[r2SCAN] cubic WNi4Ir in #216: magnitude of m_s(Ni) with SOC = 0.40 μB, magnitude of m_s(Ir) with SOC = 0.14 μB, spin contribution to the total magnetic moment with SOC = 1.60 μB per formula unit
[r2SCAN] tetragonal NbCoAu in #107: magnitude of m_s(Co) with SOC = 1.37 μB
[r²SCAN+rVV10] Cs3CeU2S6 in C2/m: magnitude of m_s(Ce) with SOC = 1.02 μB, magnitude of m_s(U) with SOC = 2.41 μB
[r²SCAN+U] triclinic Sr4CoIr3O12 in #2: magnitude of m_s(Co) with SOC = 2.66 μB, spin contribution to the total magnetic moment with SOC = 7.09 μB per formula unit
[r²SCAN+U] trigonal Tl3Cd2MnF9 in #164: magnitude of m_s(Mn) with SOC = 4.24 μB
[r2SCAN] ThFe2Si2 in I4/mmm: magnitude of m_s(Fe) with SOC = 2.30 μB
[r2SCAN] cubic La21Mn8C12Sb7 in #225: magnitude of m_s(Mn) with SOC = 2.38 μB
[r2SCAN] monoclinic U2W2C3 in #12: magnitude of m_s(U) with SOC = 1.23 μB
[r²SCAN+rVV10] TlPb2PuBr8 in P2/m: magnitude of m_s(Pu) with SOC = 4.62 μB, spin contribution to the total magnetic moment with SOC = 4.84 μB per formula unit
[r2SCAN] tetragonal TaV2Ga in #123: magnitude of m_s(V) with SOC = 1.57 μB
[r²SCAN+rVV10] tetragonal Rb2TlRuCl6 in #87: magnitude of m_s(Ru) with SOC = 0.71 μB
[r2SCAN] HfMnB4 in P6/mmm: magnitude of m_s(Mn) with SOC = 2.87 μB
[r2SCAN] orthorhombic MnU2N3 in #71: magnitude of m_s(Mn) with SOC = 2.26 μB, magnitude of m_s(U) with SOC = 1.46 μB, spin contribution to the total magnetic moment with SOC = 1.25 μB per formula unit
[r2SCAN] tetragonal NaSr2CmTi4O12 in #111: abs(m_s) on Cm (SOC) = 6.34 μB, spin contribution to the total magnetic moment with SOC = 6.83 μB per formula unit
[r2SCAN] tetragonal Ir2VSi in #123: magnitude of m_s(V) with SOC = 1.44 μB
[r2SCAN] orthorhombic CoNiPt2 in #47: magnitude of m_s(Co) with SOC = 2.22 μB, magnitude of m_s(Ni) with SOC = 0.93 μB, magnitude of m_s(Pt) with SOC = 0.38 μB, spin contribution to the total magnetic moment with SOC = 3.69 μB per formula unit
[r²SCAN+U] trigonal AlCrWO6 in #163: magnitude of m_s(Cr) with SOC = 2.48 μB
[r2SCAN] orthorhombic VFeNiIr in #47: magnitude of m_s(V) with SOC = 1.30 μB, magnitude of m_s(Fe) with SOC = 2.80 μB, magnitude of m_s(Ni) with SOC = 0.26 μB, magnitude of m_s(Ir) with SOC = 0.28 μB, spin contribution to the total magnetic moment with SOC = 1.73 μB per formula unit
[r2SCAN] tetragonal MnPt5Ge in #123: magnitude of m_s(Mn) with SOC = 4.09 μB, spin contribution to the total magnetic moment with SOC = 4.36 μB per formula unit
[r²SCAN+rVV10] monoclinic NpSn2Cl8 in #12: magnitude of m_s(Np) with SOC = 2.70 μB, spin contribution to the total magnetic moment with SOC = 2.88 μB per formula unit
[r²SCAN+U+rVV10] triclinic K2TlWBr8 in #2: magnitude of m_s(Tl) with SOC = 0.19 μB, magnitude of m_s(W) with SOC = 1.31 μB, spin contribution to the total magnetic moment with SOC = 0.97 μB per formula unit
[r2SCAN] Ba2NiReO6 in Fm-3m: magnitude of m_s(Ni) with SOC = 1.70 μB, magnitude of m_s(Re) with SOC = 0.46 μB, spin contribution to the total magnetic moment with SOC = 2.95 μB per formula unit
[r2SCAN] Bi2CuTiO6 in P21/c: magnitude of m_s(Cu) with SOC = 0.66 μB
[r2SCAN] tetragonal Ti2VNiIr2Al2 in #115: magnitude of m_s(V) with SOC = 2.08 μB, magnitude of m_s(Ni) with SOC = 0.74 μB
[r²SCAN+U+rVV10] NaPbCu2Br6 in C2/c: magnitude of m_s(Cu) with SOC = 0.26 μB
[r2SCAN] tetragonal Rb2TlNpF8 in #119: magnitude of m_s(Np) with SOC = 1.69 μB, spin contribution to the total magnetic moment with SOC = 1.88 μB per formula unit
[r²SCAN+rVV10] triclinic CuI3 in #2: magnitude of m_s(Cu) with SOC = 0.20 μB
[r²SCAN+rVV10] triclinic C26H26Cl4P2W in #2: magnitude of m_s(W) with SOC = 1.02 μB, spin contribution to the total magnetic moment with SOC = 1.97 μB per formula unit
[r2SCAN] half-Heusler TiIrSn: magnitude of m_s(Ti) with SOC = 0.51 μB, spin contribution to the total magnetic moment with SOC = 0.81 μB per formula unit
[r2SCAN] tetragonal Li2Ce2O2TeSe in #99: magnitude of m_s(Ce) with SOC = 0.92 μB, spin contribution to the total magnetic moment with SOC = 1.98 μB per formula unit
[r2SCAN] tetragonal Ti5Zn2Sn in #139: magnitude of m_s(Ti) with SOC = 0.66 μB, spin contribution to the total magnetic moment with SOC = 2.71 μB per formula unit
[r²SCAN+rVV10] tetragonal UBr4F in #87: magnitude of m_s(U) with SOC = 0.95 μB